DFT results

| Crystal | Space group | System | Theory | Remark | Result |
|---|---|---|---|---|---|
| La2ZnAl | No. 25 | - | DFT (r2SCAN) | - | elastic stiffness C44 10.0 GPa; elastic stiffness C55 33.9 GPa; elastic stiffness C66 46.7 GPa |
| a-Ta25.6Zr3.5O70.9 | - | - | r2SCAN+rVV10 | a learned potential made the glass | density d 7.35 g/cm3 |
| In2TlAl2Sb5 | No. 44 | at 3 GPa | PET-OMat-S (machine-learned potential) | - | lowest zone-centre optic mode frequency (negative when imaginary) 16.48 1/cm |
| NiPu2ZrS5 | No. 36 | - | DFT (r2SCAN) | - | mean Bader atomic volume of nickel 12.0 Å^3; mean Bader atomic volume of plutonium 19.5 Å^3; mean Bader atomic volume of zirconium 12.8 Å^3; mean Bader atomic volume of sulfur 22.5 Å^3 |
| Ni2NbSi | No. 4 | - | DFT (r2SCAN) | - | magnetic moment per atom 0.00 μ_B/atom |
| Pd2Ag3 | No. 166 | - | hybrid DFT (HSE06) | - | near-Fermi-level density of states (DOS, window half-width ≈ 0.2 eV) 0.282 states/eV per atom |
| Ac2HfN2Se2 | I4/mmm | - | revPBE0 | - | lowest photon energy hν with α ≥ 10 μm⁻¹ 3.894 eV; optical reflectivity at a wavelength of 589 nm 20.82 %; RI at 589 nm 2.679; 589 nm extinction coefficient 0.000; RI at 193 nm 2.996; 193 nm extinction coefficient 1.390 |
| Cd4TeS3 | No. 160 | - | r2SCAN + SOC | The undoped crystal's own electrons and holes change the coefficient by 10 μV/K or more up to 10¹⁹ per cm³ at 300 K, up to 10¹⁹ at 600 K and up to 10²⁰ at 900 K, and the second set's often at heavier doping and lower temperature too. Those values, of which some even have their sign reversed, hang on the gap, and on giving electrons and holes the same relaxation time. r2SCAN usually makes a gap too narrow. HSE06 gives these bands a gap of 0.37 eV | n_i at 300 K 1.7e+18 cm⁻³; n_i at 600 K 6.3e+18 cm⁻³; n_i at 900 K 1.3e+19 cm⁻³ |
| Ba7Cl2F12 | No. 174 | hole-type charge carriers | HSE06 + SOC | The holes are so heavy that they may hop rather than move in bands, which the calculation assumes | Seebeck coefficient at 900 K and a carrier concentration of 1e+18 cm⁻³ 772 μV K⁻¹; Seebeck coefficient at 900 K and a carrier concentration of 1e+19 cm⁻³ 573 μV K⁻¹; Seebeck coefficient at 900 K and a carrier concentration of 1e+20 cm⁻³ 375 μV K⁻¹; Seebeck coefficient at 900 K and a carrier concentration of 1e+21 cm⁻³ 181 μV K⁻¹ |
| CaCu2Si2 | I4/mmm | - | DFT (r2SCAN) | - | elastic stiffness C11 193 GPa; elastic stiffness C12 28.3 GPa; elastic stiffness C13 70.2 GPa; elastic stiffness C33 188 GPa; elastic stiffness C44 65.0 GPa; elastic stiffness C66 45.1 GPa |
| Mg2CuScSe4 | I-4 | at 6 GPa | DFT (r2SCAN) | - | cell volume per atom 23.1 Å³ per atom |
| LaCd(100) [Pm-3m] on Cu2CdSnTe4(001) [I-42m] | - | - | r2SCAN+rVV10 | - | minimum interfacial distance 2.84 Å; interface dipole potential -2.04 eV |